{"formula": "Mn2Ba3O7", "sg": "Imm2", "xc": "DFT (PBEsol)", "volume of the unit cell [Å³]": 320.6, "number of formula units Z": 2}
{"formula": "K2PF5", "sg": "I4mm", "xc": "r²SCAN+D3(BJ)", "unit cell volume [Å³]": 252.1, "number of atoms in the cell": 16}